Formula	Symmetry	Method	Remark	Result
C9H14O5	P21	r²SCAN+rVV10	-	nearest neighbours (H–O) 0.98 Å; nearest neighbours (C–H) 1.09 Å; nearest neighbours (C–O) 1.22 Å
K4NaPu3O12	Im-3m	hybrid DFT (HSE06)	-	calculated band gap 2.32 eV
ZnInAlTe4	I-4	mTASK	-	hole mass (harmonic mean over directions) 0.349 m_e
BaCo2(P2O7)2	P-1	r²SCAN+U	-	shear modulus 36.5 GPa; Young's modulus 90.2 GPa; Poisson ratio 0.24; density 3.59 g/cm³; hydrostatic bulk modulus 56.0 GPa; universal anisotropy index 1.2
CsHfCl14	P1	r²SCAN+rVV10 shifted to the HSE06 gap	-	calculated onset above band gap 0.04 eV; onset of direct absorption at 10 per μm 2.02 eV; efficiency of an ideal solar cell 0.5 μm thick by direct absorption 28.3 %
FeRh5Pd2	I4/mmm	DFT (r2SCAN)	-	mean Bader charge (Fe) 0.81 e; mean Bader charge (Rh) -0.13 e; mean Bader charge (Pd) -0.08 e
Al5As2Sb3	R-3m	MACE-MPA-0 (machine-learned potential)	-	bulk modulus 61 GPa
C42H24N4	P-1	r²SCAN+rVV10	-	electron density of states mass 3.3 m_e; effective density of conduction states at 300 K 1.5e+20 per cm³; distance to the next conduction band 1.20 eV; hole mass 1.9 m_e; hole density of states mass 4.0 m_e; effective density of valence states at 300 K 2e+20 per cm³
a-Si–La–O–N (32.6 at.% Si, 8.2 at.% La, 22.5 at.% O and 36.7 at.% N)	-	r²SCAN+rVV10	a learned potential made the glass	density 3.771 g/cm³; Young's modulus 140.312 GPa; mean coordination of the cations 4.604; mean bond length 1.980 Å; formation energy -1.920 eV/atom
manganese(II) fluoride (MnF2)	P4/nbm	DFT (LDA)	-	electron effective mass 0.49 m_e
Sc2TiIr3	Cmmm	DFT (r2SCAN)	-	interband ε2 (3 eV) 15; interband ε2 (5 eV) 15
SrV6O11	P21/m	r²SCAN+U shifted to the HSE06 gap	-	refractive index at 589 nm (at 4° from a) 2.56; refractive index at 589 nm (along b) 2.70; refractive index at 589 nm (nearly perpendicular to the ab plane) 3.62